Computed values

Formula & Space group & Functional & Result \\
\hline
SiGe$_{3}$C$_{4}$ & P$\bar{4}$3m, cubic & GFN1-xTB (tight binding) & unit cell volume 96.54 Å³; number of formula units Z 1; volume per atom 12.07 Å³ \\
Rh & Fm$\bar{3}$m, cubic & DFT-r2SCAN & unit cell volume 54.88 Å³; number of atoms in the cell 4 \\
LiGaWMo2O8 & Cmc21 & DFT-HSE06 & unit cell volume 543.4 Å³; number of formula units Z 4 \\
BeCd2SSe2 & P3m1 & DFT (LDA) & unit cell volume 110.2 Å³; number of formula units Z 1; volume per atom 18.36 Å³ \\
La$_{3}$Th$_{4}$Sc$_{4}$ & I4/mmm, tetragonal & DFT-PBEsol & unit cell volume (22 atoms) 633.2 Å³; volume per atom 28.78 Å³ \\
La$_{4}$PtSeS$_{2}$ & P2/m, monoclinic & DFT-r2SCAN & unit cell volume (8 atoms) 216.7 Å³; volume per atom 27.09 Å³ \\
La4Ga2Al4SnGe & Imm2 & r2SCAN+SOC & unit cell volume (24 atoms) 598.9 Å³ \\
PbTe & P6$_{3}$/mmc, hexagonal & PET-OMat-S (machine-learned potential) & unit cell volume (4 atoms) 175.1 Å³; volume per atom 43.77 Å³ \\
MnCo$_{7}$ & Fm$\bar{3}$m, cubic & DFT-PBEsol & unit cell volume 332.0 Å³; number of formula units Z 4 \\
fcc Ir & - & DFT-PBEsol & unit cell volume 56.32 Å³; number of atoms in the cell 4 \\
TiNi$_{4}$Cd & F$\bar{4}$3m, cubic & DFT-r2SCAN & unit cell volume (24 atoms) 301.4 Å³ \\
VFeCo$_{2}$ & P4/mmm, tetragonal & DFT-r2SCAN & unit cell volume 45.04 Å³; number of atoms in the cell 4 \\
Ge4SnSe2Te3 & R-3m & PET-OMat-S (machine-learned potential) & unit cell volume (hexagonal axes) 788.1 Å³; number of formula units Z 3; volume per atom 26.27 Å³ \\
Zn3In2S6 & P3m1 & DFT (LDA) & unit cell volume (11 atoms) 225.5 Å³ \\
YAu4Ag2 & I4/mmm & DFT-PBEsol & unit cell volume (14 atoms) 262.4 Å³ \\
MgAg7Zn4 & Cmmm & DFT-r2SCAN & unit cell volume 389.0 Å³; number of atoms in the cell 24; volume per atom 16.21 Å³ \\